Mg3Pd3Au2 in No. 47 was studied in r²SCAN (remark: metallic, and in good metals electrons carry most of the heat), where its Pugh's ductility index (B/G) equals 2.34, its compressional wave velocity equals 4.29 km s⁻¹, its transverse elastic wave velocity v_t equals 2.24 km s⁻¹, its average elastic wave velocity v_m equals 2.51 km s⁻¹, its Debye temperature θ_D equals 295 K and its amorphous limit of the lattice thermal conductivity equals 0.76 W m⁻¹ K⁻¹.
Within r2SCAN+rVV10, La6GeBi2Te3 in No. 12 (remark: metallic, and in good metals electrons carry most of the heat) is found to have a Pugh's ductility index (B/G) of 1.79, a compressional wave velocity of 3.79 km s⁻¹, a transverse elastic wave velocity v_t of 2.14 km s⁻¹, an average elastic wave velocity v_m of 2.39 km s⁻¹, a Debye temperature θ_D of 219 K and an amorphous limit of the lattice thermal conductivity of 0.43 W m⁻¹ K⁻¹.
CaBi2O6 in No. 162 was studied in r²SCAN, where its Pugh's ductility index (B/G) equals 2.09, its compressional wave velocity equals 4.63 km s⁻¹, its transverse elastic wave velocity v_t equals 2.50 km s⁻¹, its average elastic wave velocity v_m equals 2.79 km s⁻¹, its Debye temperature θ_D equals 339 K and its amorphous limit of the lattice thermal conductivity equals 0.89 W m⁻¹ K⁻¹.
Within r²SCAN, Pd4AuZn5 in No. 123 (remark: metallic, and in good metals electrons carry most of the heat) is found to have a Pugh's ductility index (B/G) of 3.34, a compressional wave velocity of 4.42 km s⁻¹, a transverse elastic wave velocity v_t of 2.04 km s⁻¹, an average elastic wave velocity v_m of 2.30 km s⁻¹, a Debye temperature θ_D of 283 K and an amorphous limit of the lattice thermal conductivity of 0.80 W m⁻¹ K⁻¹.
GdSb2 in Cmce was studied in r2SCAN+rVV10 (remark: metallic, and in good metals electrons carry most of the heat), where its Pugh's ductility index (B/G) equals 1.80, its compressional wave velocity equals 3.75 km s⁻¹, its transverse elastic wave velocity v_t equals 2.12 km s⁻¹, its average elastic wave velocity v_m equals 2.36 km s⁻¹, its Debye temperature θ_D equals 231 K and its amorphous limit of the lattice thermal conductivity equals 0.48 W m⁻¹ K⁻¹.
Er2Ni2Sn in No. 127 was studied in r²SCAN (remark: metallic, and in good metals electrons carry most of the heat), where its Pugh's ductility index (B/G) equals 2.46, its compressional wave velocity equals 3.89 km s⁻¹, its transverse elastic wave velocity v_t equals 2.00 km s⁻¹, its average elastic wave velocity v_m equals 2.24 km s⁻¹, its Debye temperature θ_D equals 250 K and its amorphous limit of the lattice thermal conductivity equals 0.62 W m⁻¹ K⁻¹.
ScGe2TaO8 in No. 119 was studied in r²SCAN, where its Pugh's ductility index (B/G) equals 2.35, its compressional wave velocity equals 7.50 km s⁻¹, its transverse elastic wave velocity v_t equals 3.91 km s⁻¹, its average elastic wave velocity v_m equals 4.37 km s⁻¹, its Debye temperature θ_D equals 583 K and its amorphous limit of the lattice thermal conductivity equals 1.7 W m⁻¹ K⁻¹.
Y10Si17 in Imm2 was studied in r²SCAN (remark: metallic, and in good metals electrons carry most of the heat), where its Pugh's ductility index (B/G) equals 1.35, its compressional wave velocity equals 6.48 km s⁻¹, its transverse elastic wave velocity v_t equals 3.96 km s⁻¹, its average elastic wave velocity v_m equals 4.37 km s⁻¹, its Debye temperature θ_D equals 480 K and its amorphous limit of the lattice thermal conductivity equals 1.1 W m⁻¹ K⁻¹.
Within r²SCAN, L12 Mn3Ge in Pm-3m (remark: metallic, and in good metals electrons carry most of the heat) is found to have a Pugh's ductility index (B/G) of 1.24, a compressional wave velocity of 4.94 km s⁻¹, a transverse elastic wave velocity v_t of 3.08 km s⁻¹, an average elastic wave velocity v_m of 3.39 km s⁻¹, a Debye temperature θ_D of 421 K and an amorphous limit of the lattice thermal conductivity of 1.1 W m⁻¹ K⁻¹.
Within r²SCAN, ScIr4Sn6 in I-42m (remark: metallic, and in good metals electrons carry most of the heat) is found to have a Pugh's ductility index (B/G) of 2.35, a compressional wave velocity of 4.49 km s⁻¹, a transverse elastic wave velocity v_t of 2.34 km s⁻¹, an average elastic wave velocity v_m of 2.62 km s⁻¹, a Debye temperature θ_D of 282 K and an amorphous limit of the lattice thermal conductivity of 0.67 W m⁻¹ K⁻¹.
Within r2SCAN+U, TiTaO4 in No. 109 is found to have a Pugh's ductility index (B/G) of 2.21, a compressional wave velocity of 7.13 km s⁻¹, a transverse elastic wave velocity v_t of 3.79 km s⁻¹, an average elastic wave velocity v_m of 4.24 km s⁻¹, a Debye temperature θ_D of 560 K and an amorphous limit of the lattice thermal conductivity of 1.6 W m⁻¹ K⁻¹.
Within r²SCAN, Sr2DyCu2GaO7 in No. 46 is found to have a Pugh's ductility index (B/G) of 1.96, a compressional wave velocity of 5.76 km s⁻¹, a transverse elastic wave velocity v_t of 3.18 km s⁻¹, an average elastic wave velocity v_m of 3.54 km s⁻¹, a Debye temperature θ_D of 449 K and an amorphous limit of the lattice thermal conductivity of 1.2 W m⁻¹ K⁻¹.
Within r²SCAN, BaCuCr2O8 in P-1 is found to have a Pugh's ductility index (B/G) of 1.74, a compressional wave velocity of 4.48 km s⁻¹, a transverse elastic wave velocity v_t of 2.56 km s⁻¹, an average elastic wave velocity v_m of 2.85 km s⁻¹, a Debye temperature θ_D of 357 K and an amorphous limit of the lattice thermal conductivity of 0.95 W m⁻¹ K⁻¹.
Within r2SCAN+rVV10, Bi3GeS6 in No. 36 (remark: metallic, and in good metals electrons carry most of the heat) is found to have a Pugh's ductility index (B/G) of 3.79, a compressional wave velocity of 3.48 km s⁻¹, a transverse elastic wave velocity v_t of 1.54 km s⁻¹, an average elastic wave velocity v_m of 1.74 km s⁻¹, a Debye temperature θ_D of 177 K and an amorphous limit of the lattice thermal conductivity of 0.43 W m⁻¹ K⁻¹.
ordered Mn3Ge0.5Si0.5 in No. 38 was studied in r²SCAN (remark: metallic, and in good metals electrons carry most of the heat), where its Pugh's ductility index (B/G) equals 1.40, its compressional wave velocity equals 5.28 km s⁻¹, its transverse elastic wave velocity v_t equals 3.20 km s⁻¹, its average elastic wave velocity v_m equals 3.53 km s⁻¹, its Debye temperature θ_D equals 446 K and its amorphous limit of the lattice thermal conductivity equals 1.2 W m⁻¹ K⁻¹.
CuAl(SO4)2Cl·14H2O in P-1 was studied in r2SCAN+rVV10, where its Pugh's ductility index (B/G) equals 3.21, its compressional wave velocity equals 4.99 km s⁻¹, its transverse elastic wave velocity v_t equals 2.34 km s⁻¹, its average elastic wave velocity v_m equals 2.64 km s⁻¹, its Debye temperature θ_D equals 377 K and its amorphous limit of the lattice thermal conductivity equals 1.2 W m⁻¹ K⁻¹.
Within r²SCAN, Ca3LaB24 in Cmmm (remark: metallic, and in good metals electrons carry most of the heat) is found to have a Pugh's ductility index (B/G) of 1.55, a compressional wave velocity of 9.97 km s⁻¹, a transverse elastic wave velocity v_t of 5.87 km s⁻¹, an average elastic wave velocity v_m of 6.50 km s⁻¹, a Debye temperature θ_D of 895 K and an amorphous limit of the lattice thermal conductivity of 2.6 W m⁻¹ K⁻¹.
Within r²SCAN, ScMgPdGa in No. 216 (remark: metallic, and in good metals electrons carry most of the heat) is found to have a Pugh's ductility index (B/G) of 2.62, a compressional wave velocity of 4.90 km s⁻¹, a transverse elastic wave velocity v_t of 2.47 km s⁻¹, an average elastic wave velocity v_m of 2.77 km s⁻¹, a Debye temperature θ_D of 318 K and an amorphous limit of the lattice thermal conductivity of 0.82 W m⁻¹ K⁻¹.
Within r²SCAN, Sr6FeN5 in P63/mcm is found to have a Pugh's ductility index (B/G) of 2.17, a compressional wave velocity of 5.00 km s⁻¹, a transverse elastic wave velocity v_t of 2.67 km s⁻¹, an average elastic wave velocity v_m of 2.98 km s⁻¹, a Debye temperature θ_D of 324 K and an amorphous limit of the lattice thermal conductivity of 0.77 W m⁻¹ K⁻¹.
Within r²SCAN, CuRhS2 in P21/m is found to have a Pugh's ductility index (B/G) of 3.73, a compressional wave velocity of 5.19 km s⁻¹, a transverse elastic wave velocity v_t of 2.31 km s⁻¹, an average elastic wave velocity v_m of 2.60 km s⁻¹, a Debye temperature θ_D of 295 K and an amorphous limit of the lattice thermal conductivity of 0.79 W m⁻¹ K⁻¹.
Within r²SCAN, ScNi2RuC in No. 123 (remark: metallic, and in good metals electrons carry most of the heat) is found to have a Pugh's ductility index (B/G) of 2.88, a compressional wave velocity of 6.44 km s⁻¹, a transverse elastic wave velocity v_t of 3.14 km s⁻¹, an average elastic wave velocity v_m of 3.52 km s⁻¹, a Debye temperature θ_D of 458 K and an amorphous limit of the lattice thermal conductivity of 1.3 W m⁻¹ K⁻¹.
SnBi2Sb in No. 166 was studied in r2SCAN+rVV10 (remark: metallic, and in good metals electrons carry most of the heat), where its Pugh's ductility index (B/G) equals 2.35, its compressional wave velocity equals 3.17 km s⁻¹, its transverse elastic wave velocity v_t equals 1.65 km s⁻¹, its average elastic wave velocity v_m equals 1.85 km s⁻¹, its Debye temperature θ_D equals 175 K and its amorphous limit of the lattice thermal conductivity equals 0.36 W m⁻¹ K⁻¹.
BaZnSe2 in No. 84 was studied in r2SCAN+rVV10, where its Pugh's ductility index (B/G) equals 2.06, its compressional wave velocity equals 3.23 km s⁻¹, its transverse elastic wave velocity v_t equals 1.76 km s⁻¹, its average elastic wave velocity v_m equals 1.96 km s⁻¹, its Debye temperature θ_D equals 179 K and its amorphous limit of the lattice thermal conductivity equals 0.35 W m⁻¹ K⁻¹.
Within r²SCAN, VRhSb in No. 216 (remark: metallic, and in good metals electrons carry most of the heat) is found to have a Pugh's ductility index (B/G) of 3.14, a compressional wave velocity of 5.00 km s⁻¹, a transverse elastic wave velocity v_t of 2.37 km s⁻¹, an average elastic wave velocity v_m of 2.66 km s⁻¹, a Debye temperature θ_D of 299 K and an amorphous limit of the lattice thermal conductivity of 0.77 W m⁻¹ K⁻¹.